First-principles data

crystal & space group & system & theory & result \\
\hline
Mg$_{5}$Pd$_{6}$Sn & Cmmm, no. 65 & - & r²SCAN & unscreened plasma energy of free electrons 6.27 eV; least unscreened plasma energy over polarisations 5.47 eV; lowest plasmon 12.16 eV; plasmonic quality −ε1/ε2 at 633 nm 1.4; sunlight absorbed by an opaque piece 27 %; daylight through a 10 nm film 50 % \\
cubic Na3PSe4 & I-43m & holes & r2SCAN + spin-orbit coupling & Seebeck coefficient at 300 K (doping 1e+18 per cm³) 541 μV/K; Seebeck coefficient at 300 K (doping 1e+19 per cm³) 344 μV/K; Seebeck coefficient at 300 K (doping 1e+20 per cm³) 163 μV/K; Seebeck coefficient at 300 K (doping 1e+21 per cm³) 54 μV/K \\